Computed values

Co₃Cu₅ (space group R3̄m) / r2SCAN (remark: the magnetic order is undecided) / total magnetic moment 5.48 μB/formula unit
Ga₄GeSb₂Se (space group I4̄2m) / HSE06+D3 / magnetic moment 0.00 μB per formula unit
Ti₆Co₅Cu (space group Immm) / BEEF-vdW / total moment μ_tot 3.40 μB per formula unit
LaPdIn (space group P6̄2m) / r2SCAN / total magnetic moment per formula unit 0.00 μB
Si₁₁As₇ (space group P2/m) / r2SCAN / net magnetic moment 0.00 μB per formula unit
Rh₂CoPtAl₄ (space group R3̄m) / r2SCAN / magnetic moment 1.63 μB per formula unit
Ta2WSi6 (space group C222) / rev-vdW-DF2 / total magnetic moment 0.00 μB per formula unit
ScMnFe₄ (space group F4̄3m) / HSE12s / magnetic moment 15.76 μB per formula unit
RhCo₂Ni (space group P3m1) / LDA (remark: another spin order may be lower) / total spin moment 4.65 μB per formula unit
La₂NiSb (space group Pnma) / r2SCAN+rVV10 / net moment 0.00 μB/formula unit
Mg4GeTe5 (space group R-3m) / r2SCAN+rVV10 / magnetic moment 0.00 μB per formula unit
Sc6O5N (space group Pmmm) / r2SCAN / net magnetic moment 0.00 μB per formula unit
CsSr2TcO6 (space group R3) / r2SCAN / total magnetic moment 0.00 μB per formula unit
La₂YO₃ (space group P3̄m1) / r2SCAN / net magnetic moment 0.00 μB/formula unit
Ni₂CrSe₄ (space group C2/m) / r2SCAN / total magnetic moment 0.00 μB per formula unit
CaFe₈In₄V₂O₂₄ (space group C2/m) / r2SCAN+U / total spin moment 0.00 μB per formula unit
FeCr2O4 (space group Fd-3m) / r2SCAN / total spin moment per formula unit 2.00 μB
NaGaF₄ (space group I4₁/a) / r2SCAN0 / total spin moment per formula unit 0.00 μB
NaBa₂Mg₂Sb₂As (space group P6₃/mmc) / r2SCAN / total magnetic moment 0.00 μB/formula unit
BaCo₄Pt₂ (space group P3̄) / r2SCAN (remark: the magnetic order is undecided) / total spin moment per formula unit 7.47 μB
Pb3Cu3(PO4)4 (space group C2/c) / r2SCAN+rVV10 (remark: the magnetic order is undecided) / magnetic moment 1.00 μB/formula unit
CoNiGa₂ (space group Fm3̄m) / r2SCAN / magnetic moment 1.37 μB/formula unit
Mg₆PtO₈ (space group Pmmm) / r2SCAN / total spin moment 0.00 μB per formula unit
CrFe3S6 (space group R-3) / HSE06 / magnetic moment per formula unit 0.03 μB